DFT results

According to DFT-PBE, BaAuAl3 (space group I4mm) has a cell volume V of 232.0 Å³ and a number of formula units Z of 2.
At the DFT-r2SCAN level, HfSiSe (space group P4/nmm) shows a cell volume V of 108.8 Å³ and a number of atoms in the cell of 6.
According to PET-OMat-S (machine-learned potential), CoPtFeMn (space group P4mm) has a cell volume V (4 atoms) of 52.91 Å³.
At the r2SCAN+rVV10 level, YBiBr6 (space group C2) shows a cell volume V (Z = 2) of 557.8 Å³.
At the DFT-PBEsol level, FeSb2 (space group Pnnm) shows a cell volume V of 125.0 Å³ and a number of formula units Z of 2.
According to DFT-PBEsol, Cd7HgS7Se (space group R3m) has a cell volume V (hexagonal axes, 48 atoms) of 1215 Å³.
At the DFT-PBEsol level, Zn2P2S6 (space group C2/m) shows a cell volume V of 400.6 Å³, a number of atoms in the cell of 20 and a volume per atom of 20.03 Å³.
At the MS0 level, ordered Sn0.25Si0.25Ge0.5 (space group Pmm2) shows a cell volume V (4 atoms) of 99.63 Å³.
According to EAM (force field), AgCoW4 (space group R-3m) (remark: doubtful: it relaxed to a cell whose proportions differ from the given one's by over 8%) has a cell volume V (hexagonal axes, 18 atoms) of 311.8 Å³.
At the DFT-r2SCAN level, Ruddlesden-Popper Fe2La2BaO7 shows a cell volume V of 320.9 Å³, a number of atoms in the cell of 24 and a volume per atom of 13.37 Å³.
At the PET-OMat-S (machine-learned potential) level, Zn2CuPdSr4 (space group P-6) shows a cell volume V (Z = 3) of 819.2 Å³.
According to DFT-PBEsol, NbNiSi3 (space group Cmmm) has a cell volume V of 281.9 Å³ and a number of formula units Z of 4.
According to DFT-PBEsol, Mo4NbEr (space group F-43m) has a cell volume V of 424.0 Å³ and a number of formula units Z of 4.
At the PBE+D4 level, Cd3Mg3Sb4 (space group P-42m) shows a cell volume V of 294.8 Å³ and a number of formula units Z of 1.
At the DFT-PBE level, Ga4AlAs5 (space group R3m) shows a cell volume V (hexagonal axes) of 711.1 Å³ and a number of formula units Z of 3.
According to DFT-HSE06, SnMg2Te4 (space group I-42m) has a cell volume V (14 atoms) of 511.7 Å³ and a volume per atom of 36.55 Å³.